According to r2SCAN+rVV10, amorphous Al71Mg29 oxide (remark: a learned potential made the glass) has an average Z*(Al) of 2.68 e, an average Z*(Mg) of 2.02 e and an average Z*(O) of -1.83 e. At the r2SCAN+rVV10 level, amorphous Hf–Si–Zr–O–N (17.3 at.% Hf, 11.4 at.% Si, 8.1 at.% Zr, 42.3 at.% O and 20.9 at.% N) (remark: a learned potential made the glass) shows an average Z*(Hf) of 4.89 e, an average Z*(N) of -2.88 e, an average Z*(O) of -2.45 e, an average Z*(Si) of 3.51 e and an average Z*(Zr) of 4.90 e. At the r2SCAN+rVV10 level, amorphous Si–Ca–O–N (33.6 at.% Si, 2.5 at.% Ca, 52.4 at.% O and 11.5 at.% N) (remark: a learned potential made the glass) shows an average Z*(Ca) of 2.31 e, an average Z*(N) of -2.02 e, an average Z*(O) of -1.69 e and an average Z*(Si) of 3.17 e. At the r2SCAN+rVV10 level, amorphous Si–P–O (25.1 at.% Si, 7.1 at.% P and 67.8 at.% O) (remark: a learned potential made the glass) shows an average Z*(O) of -1.58 e, an average Z*(P) of 3.41 e and an average Z*(Si) of 3.31 e. At the r2SCAN+rVV10 level, amorphous Al–La–O (21.6 at.% Al, 18.4 at.% La and 60 at.% O) (remark: a learned potential made the glass) shows an average Z*(Al) of 2.66 e, an average Z*(La) of 3.99 e and an average Z*(O) of -2.18 e. According to r2SCAN+rVV10, amorphous Hf60Al20Zr14Si6 oxide (remark: a learned potential made the glass) has an average Z*(Al) of 3.01 e, an average Z*(Hf) of 4.90 e, an average Z*(O) of -2.34 e, an average Z*(Si) of 3.54 e and an average Z*(Zr) of 5.02 e. At the r2SCAN+rVV10 level, amorphous GeAsTeSe (atomic ratio Ge:As:Te:Se = 8:28:40:24) (remark: a learned potential made the glass) shows an average Z*(As) of 1.17 e, an average Z*(Ge) of 2.36 e, an average Z*(Se) of -1.43 e and an average Z*(Te) of -0.35 e. At the r2SCAN+rVV10 level, amorphous Si–Al–O–N (24 at.% Si, 14.1 at.% Al, 47 at.% O and 14.8 at.% N) (remark: a learned potential made the glass) shows an average Z*(Al) of 2.71 e, an average Z*(N) of -2.09 e, an average Z*(O) of -1.78 e and an average Z*(Si) of 3.17 e. According to r2SCAN+rVV10, amorphous In62Zn25Si13 oxide (remark: a learned potential made the glass) has an average Z*(In) of 3.21 e, an average Z*(O) of -2.04 e, an average Z*(Si) of 3.26 e and an average Z*(Zn) of 2.12 e.